## Cu2AgCl4 (P-42m)
GFN1-xTB (tight binding) results
cell volume (7 atoms): 182.6 Å³